Crystal & Space group & System & Functional & Remark & Result \\
\hline
KNaSmTaO$_{5}$ & P4/nmm, tetragonal & vacant oxygen site, Wyckoff 8j, x = 0.02, y = 0.02, z = 0.67 & r²SCAN with HSE06 band edges & further charges may be stable; 4f levels left out & trap level E$_{t}$ − E$_{v}$ (2+/+) 3.78 eV; trap depth E$_{c}$ − E$_{t}$ (2+/+) 1.30 eV; trap level E$_{t}$ − E$_{v}$ (+/0) 3.83 eV; trap depth E$_{c}$ − E$_{t}$ (+/0) 1.25 eV \\
intermetallic Ni$_{2}$HfGa & Fm$\bar{3}$m, cubic & - & r2SCAN meta-GGA & - & electrical resistivity at 300 K 59.0 uOhm cm \\
intermetallic YPt$_{2}$Al$_{3}$ & P6/mmm, hexagonal & - & DFT (PBEsol) & - & density of states within about 0.2 eV of the Fermi energy 0.410 states/eV per atom; Hill-averaged shear modulus G$_{H}$ 74.28 GPa; Young's modulus (Voigt–Reuss–Hill average) 189.5 GPa; single-crystal elastic constant C11 214.6 GPa; single-crystal elastic constant C12 82.47 GPa; single-crystal elastic constant C13 96.16 GPa \\
LaAgOSe & P4/nmm, tetragonal & - & r²SCAN shifted to the HSE06 gap & - & n(0) 2.56; clamped-ion dielectric permittivity ε(∞) 6.54; RI at 589 nm 2.79; optical anisotropy Δn in the long-wavelength limit 0.023; Δn at 589 nm 0.026; threshold energy for direct absorption of 1 per micrometer 2.22 eV \\
barium magnesium hafnium sulfide (Ba$_{2}$MgHfS$_{5}$) & Cmc2$_{1}$, orthorhombic & - & r²SCAN+rVV10 and r²SCAN & - & ⟨ħω_LO⟩ 28 meV \\
zirconium nickel germanide (Zr$_{2}$NiGe$_{2}$) & C2/m, monoclinic & - & r2SCAN meta-GGA & - & elastic tensor component C$_{44}$ 107 GPa; elastic tensor component C$_{55}$ 77.4 GPa; elastic tensor component C$_{66}$ 89.5 GPa; elastic tensor component C$_{15}$ -9.7 GPa; elastic tensor component C$_{25}$ 15.3 GPa; elastic tensor component C$_{35}$ 7.2 GPa \\
lutetium yttrium oxide (LuYO$_{3}$) & P2$_{1}$/m, monoclinic & - & r²SCAN+D3(BJ) & - & electron effective mass m* 0.57 mₑ \\
intermetallic TaZn$_{2}$Ga$_{4}$ & I4/mmm, tetragonal & neutral gallium self-interstitial, 28-atom supercell & r²SCAN+D3(BJ)-ATM & - & density of states within about 0.4 eV of the Fermi energy 0.329 states/eV per atom \\